Calculations on rhombohedral BiMgFe₂O₆ [R3, No. 146] with r²SCAN+U yield a Fermi-level density of states of 0.068 per eV per atom.
With r²SCAN, we obtain for TiTa5W6 [Immm] a Fermi-level density of states of 0.89 per eV per atom.
With r²SCAN, we obtain for TiPt5Si [P4/mmm] a Fermi-level density of states of 0.20 per eV per atom.
With r²SCAN, we obtain for tetragonal Mn₂Fe [I4/mmm, No. 139] a Fermi-level density of states of 0.72 per eV per atom.
Calculations on orthorhombic V₅Cu [Cmmm, No. 65] with r²SCAN yield a Fermi-level density of states of 0.91 per eV per atom.
Calculations on orthorhombic YZr₂ [Cmcm, No. 63] with r²SCAN yield a Fermi-level density of states of 0.87 per eV per atom.
With r²SCAN, we obtain for rhombohedral Sr₂Au₆Al₃ [R3̄c, No. 167] a Fermi-level density of states of 0.38 per eV per atom.
With r²SCAN, we obtain for orthorhombic Y₃Ag₄Si₄ [Immm, No. 71] a Fermi-level density of states of 0.37 per eV per atom.